First-principles data

| crystal | space group | method | remark | cell volume V [Å³] | number of formula units Z | volume per atom [Å³] |
|---|---|---|---|---|---|---|
| Rb2V2BrCl5 | No. 38 | MACE-MPA-0 (machine-learned potential) | not the ground state | 553.2 | 2 | 27.66 |